We ran r²SCAN on ordered InAs0.125P0.125Sb0.75 (Imm2) and found that its unit-cell volume is 1060 Å³ and its number of atoms in the cell is 32.

We ran r²SCAN on YCo2Ni (R-3m) and found that its unit-cell volume (hexagonal axes) is 518.8 Å³ and its number of atoms in the cell is 36.

We ran r²SCAN+rVV10 on C20H14F4N4O2 (P-1) and found that its unit-cell volume (44 atoms) is 403.0 Å³ and its volume per atom is 9.160 Å³.

When Rh6InGe4 (P-6m2) is calculated with GGA-PBE, the unit-cell volume is 171.7 Å³ and the number of atoms in the cell is 11.

We ran HSE on ZrPtCu2 (P4/mmm) and found that its unit-cell volume is 62.28 Å³ and its number of atoms in the cell is 4.

We ran vdW-DF3-opt2 on Mg2Ga2SeS4 (P-3m1) and found that its unit-cell volume (9 atoms) is 187.0 Å³.

We ran GGA-PBE on PtIn2 (Fm-3m) and found that its unit-cell volume (Z = 4) is 269.5 Å³ and its volume per atom is 22.46 Å³.

When ZrTiNbN3 (P3m1) is calculated with PET-OMat-S (machine-learned potential), the unit-cell volume (Z = 1) is 65.47 Å³ and the volume per atom is 10.91 Å³.

We ran GGA-PBEsol on W4ReMo3Sn4 (Amm2) and found that its unit-cell volume is 438.4 Å³ and its number of atoms in the cell is 24.

We ran r²SCAN on CsSnVO4 (P3m1) and found that its unit-cell volume (7 atoms) is 162.8 Å³ and its volume per atom is 23.26 Å³.

We ran r²SCAN on ordered Sc0.5In0.5N (R-3m) and found that its unit-cell volume (hexagonal axes, 12 atoms) is 144.8 Å³.

When YCuSi (P-62m) is calculated with PET-OMat-S (machine-learned potential), the unit-cell volume is 162.5 Å³ and the number of formula units Z is 3.

When AlI3 (P2_1/c) is calculated with optB88-vdW, the unit-cell volume (Z = 4) is 657.8 Å³ and the volume per atom is 41.11 Å³.

We ran r²SCAN on BaIr2Cu (R3m) and found that its unit-cell volume (hexagonal axes) is 275.2 Å³, its number of atoms in the cell is 12 and its volume per atom is 22.93 Å³.

When AsSCl (P2_1/c) is calculated with HSE06+D3, the unit-cell volume (Z = 4) is 286.9 Å³.

When ScAgSi (P-62m) is calculated with r²SCAN, the unit-cell volume (Z = 3) is 159.0 Å³.

When TcBe4Cd3Sn8P16 (I-4) is calculated with r²SCAN, the unit-cell volume (Z = 2) is 1421 Å³.

When Li15MgCu8Sn8 (F-43m) is calculated with r²SCAN, the unit-cell volume (Z = 4) is 1979 Å³.

We ran MACE-MPA-0 (machine-learned potential) on Cr2AlB2 MAB phase and found that its unit-cell volume (Z = 2) is 94.68 Å³.

When Fe4P5O13 (P-1) is calculated with r²SCAN (remark: not the ground state), the unit-cell volume is 566.7 Å³ and the number of atoms in the cell is 44.

We ran MS2 on rock-salt AlAs and found that its unit-cell volume (Z = 4) is 144.3 Å³ and its volume per atom is 18.04 Å³.

We ran r²SCAN on TaTiC2 (Pmmn) and found that its unit-cell volume is 85.54 Å³ and its number of atoms in the cell is 8.

When In (R-3m) is calculated with PET-OMat-S (machine-learned potential), the unit-cell volume (hexagonal axes) is 84.19 Å³ and the number of atoms in the cell is 3.

When Li5Sr8In3 (Pm-3m) is calculated with r²SCAN, the unit-cell volume is 566.9 Å³ and the number of formula units Z is 1.